Computed values

Formula & Symmetry & Method & Result \\
\hline
La2Ni2Al & Immm & MACE-MPA-0 (machine-learned potential) & unit cell volume 211.1 Å³; number of formula units Z 2 \\
Na$_3$Sr$_3$As$_2$Sb & P$\bar{6}$2m, No. 189 & DFT-r2SCAN & unit cell volume 256.5 Å³; number of formula units Z 1; volume per atom 28.50 Å³ \\
Li$_6$OTe$_2$ & P$\bar{3}$m1, No. 164 & PBEsol+D4 & unit cell volume 141.2 Å³; number of atoms in the cell 9 \\
ZrSi$_2$ & Cmcm, No. 63 & DFT-r2SCAN & unit cell volume 201.0 Å³; number of atoms in the cell 12; volume per atom 16.75 Å³ \\
SiC & Iba2, No. 45 & GFN1-xTB (tight binding) & unit cell volume 173.5 Å³; number of formula units Z 8; volume per atom 10.84 Å³ \\
AlWMo & Imm2 & DFT-PBE & unit cell volume (6 atoms) 94.40 Å³; volume per atom 15.73 Å³ \\
Hf$_5$RhRu$_4$ & P4/mmm, No. 123 & DFT-PBEsol & unit cell volume 164.8 Å³; number of atoms in the cell 10 \\
Li$_2$TaAsO$_6$ & R3, No. 146 & DFT-PBE & unit cell volume (hexagonal axes, Z = 3) 323.4 Å³ \\
Zr$_2$AgGa & Pmm2, No. 25 & DFT (LDA) & unit cell volume 73.13 Å³; number of formula units Z 1 \\
PbMgCd$_4$O$_2$(OH)$_6$F$_4$ & Pm, No. 6 & r2SCAN+rVV10 & unit cell volume (24 atoms) 256.6 Å³ \\
Nb$_2$O$_5$ & Cm, No. 8 & SevenNet-l3i5 (machine-learned potential) & unit cell volume (42 atoms) 567.2 Å³; volume per atom 13.50 Å³ \\
Cu$_2$GeS$_3$ & Imm2, No. 44 & DFT-r2SCAN & unit cell volume 220.7 Å³; number of atoms in the cell 12 \\
MnCoPd$_3$Cu$_3$ & Pmm2, No. 25 & SevenNet-l3i5 (machine-learned potential) & unit cell volume 109.2 Å³; number of atoms in the cell 8 \\
orthorhombic TlBr & - & r2SCAN+rVV10 & unit cell volume (Z = 4) 262.9 Å³ \\
In4P3Sb & Amm2 & DFT (LDA) & unit cell volume 431.9 Å³; number of atoms in the cell 16 \\
ThNi$_2$B$_2$ & C2/c, No. 15 & DFT-r2SCAN & unit cell volume (20 atoms) 257.0 Å³ \\
CdHg$_4$Zn$_3$S$_8$ & P3m1, No. 156 & DFT-PBEsol & unit cell volume 366.0 Å³; number of formula units Z 1; volume per atom 22.88 Å³ \\
CSi3 & P-4m2 & GFN1-xTB (tight binding) & unit cell volume (Z = 1) 64.14 Å³ \\
CdThV$_2$O$_8$ & I$\bar{4}$m2, No. 119 & DFT-r2SCAN & unit cell volume 335.5 Å³; number of atoms in the cell 24; volume per atom 13.98 Å³ \\
K2AgIn3Se6 & C2/c & optB86b-vdW & unit cell volume (Z = 8) 2907 Å³ \\
wurtzite ZnS & P63mc & r2SCAN+D3 & unit cell volume 77.16 Å³; number of atoms in the cell 4 \\
MoIr$_2$Co & Cmcm, No. 63 & MACE-MPA-0 (machine-learned potential) & unit cell volume 218.5 Å³; number of atoms in the cell 16; volume per atom 13.66 Å³ \\
C$_{10}$H$_5$ClF$_2$As$_2$OS & P$\bar{1}$, No. 2 & rVV10 & unit cell volume (Z = 2) 616.7 Å³; volume per atom 14.02 Å³ \\
Sr$_2$ScTaO$_6$ & I4/m, No. 87 & DFT-PBEsol & unit cell volume (Z = 2) 258.3 Å³ \\
MgNiP & P$\bar{6}$m2, No. 187 & optB88-vdW & unit cell volume (Z = 1) 45.15 Å³ \\
Sn$_3$Ge & I$\bar{4}$2d, No. 122 & AM05 & unit cell volume 405.0 Å³; number of formula units Z 4 \\
AgAl$_3$Bi$_2$Se$_2$ & P$\bar{4}$m2, No. 115 & DFT-r2SCAN & unit cell volume 226.2 Å³; number of atoms in the cell 8 \\
ordered Cd$_{0.5}$Hg$_{0.5}$S & Pmn2$_1$, No. 31 & DFT-r2SCAN & unit cell volume 205.6 Å³; number of atoms in the cell 8 \\
ordered Mg$_{0.2}$Zn$_{0.8}$O & I$\bar{4}$, No. 82 & DFT-r2SCAN & unit cell volume 236.0 Å³; number of atoms in the cell 20 \\
Mg3Zn3S4Se2 & P3m1 & PET-OMAD-S (machine-learned potential) & unit cell volume (12 atoms) 263.3 Å³ \\
LuPS & P4/nmm, No. 129 & DFT-r2SCAN & unit cell volume 109.5 Å³; number of atoms in the cell 6 \\
Na$_2$ZnGe$_2$Se$_6$ & I4/mcm, No. 140 & PBE0 & unit cell volume 1187 Å³; number of atoms in the cell 44 \\